compound  symmetry  system  functional  surface electron affinity [eV]
(100)-oriented elpasolite Cs2KFeF6 surface  -  outermost layer half a plane of Cs, subsurface F, from the bulk band edges  r²SCAN+U  1.80
(101)-oriented beta-K2SO4-type rubidium tetrachlorocobaltate surface  -  outermost layer 2 Cl, subsurface Rb, from the bulk band edges  r²SCAN+U+rVV10  2.84
(10-1)-oriented Zr(C2O4)(OH)2 surface  C2/c  outermost layer O, subsurface H, from the bulk band edges  DFT-r2SCAN  3.49
(10-11)-oriented BaZn2F6 surface  P-31m  outermost layer F, subsurface F and Zn, from the bulk band edges  DFT-r2SCAN  2.53
(101)-oriented Cu2GaAlTe4 surface  I-42m  outermost layer Te, subsurface Cu, Te and Al, from the bulk band edges  r²SCAN+rVV10  4.85
LiBS2O8  Pc  (021) surface, ending in 2 O (out of 3 O) over half a plane of O and O, from the bulk band edges  DFT-HSE06  1.78
Sn2Nb2O7  C2/m  (010) surface, ending in Sn over 2 O, from the bulk band edges  DFT-r2SCAN  3.38
Cu3V2O9(O2)  C2/m  (100) surface, ending in 2 O over 4 Cu, from the bulk band edges  DFT-HSE06  5.06
(010)-oriented lanthanum(III) tungstate surface  C2/c  outermost layer 4 O, subsurface 2 O, from the bulk band edges  DFT-HSE06  3.19
(001)-oriented zirconium pyrophosphate surface  Pnnm  10.9 Å film  HSE03  5.04
CaAlSiN3  P21  (10-1) surface, ending in N over Si, from the bulk band edges  DFT-HSE06  -0.03
CaNiP2O7  P-1  (001) surface, ending in 2 O over O, from the bulk band edges  r²SCAN+U  3.42
(11-20)-oriented InGaNAs surface  R3m  5.6 Å film  HISS  4.36
(110)-oriented Ag2In2SeS3 surface  C2  outermost layer Se, subsurface In, from the bulk band edges  r²SCAN+rVV10  5.02
(11-20)-oriented CaMg5As4 surface  P-3m1  8.6 Å film  rev-vdW-DF2  3.70
(0001)-oriented 6H-Ba3InRu2O9 surface  -  outermost layer half a plane of In, subsurface 3 O, from the bulk band edges  DFT-HSE06  3.97